Calculated properties

Calculations on PrAs (Fm-3m) with MACE-MPA-0 (machine-learned potential) yield a cell volume of 226.5 Å³, a number of formula units Z of 4 and a volume per atom of 28.31 Å³.
Calculations on ZnGeN2 (P-4m2) with HSEsol yield a conventional cell volume (4 atoms) of 44.12 Å³.
With PBEsol, we obtain for Pb2TiSnO6 (Pmm2) a volume of the unit cell (10 atoms) of 131.1 Å³.
Calculations on In2Ga2Al2SbAs5 (C2) with MACE-MPA-0 (machine-learned potential) yield a unit cell volume (Z = 2) of 636.0 Å³.
Calculations on delafossite CuInO2 (R-3m) with PBE yield a unit cell volume (hexagonal axes, Z = 3) of 172.5 Å³.
With vdW-DF3-opt2, we obtain for Na2Al2S3Te (C2) a conventional cell volume (16 atoms) of 395.4 Å³.
Calculations on Cs2PdHgI6 (I4/mmm) with PBE yield a unit cell volume (20 atoms) of 897.8 Å³ and a volume per atom of 44.89 Å³.
Calculations on PbCrSn (C222) with PBE yield a volume of the unit cell (Z = 12) of 827.6 Å³ and a volume per atom of 22.99 Å³.